First-principles data

[HSE06 hybrid DFT] monoclinic HfO2 (space group P21/c), S on O's site next to interstitial N (remark: S_O–N_i(+6) may not be converged; S_O–N_i can rearrange into a lower defect; a level of S_O–N_i may be missing): total magnetization for charge state q = +6 = 1 μB
[HSEsol] YWN3 (space group Ama2), (1 0 0) face, 3.7 Å thick layer: E_vac − E_CBM = 2.59 eV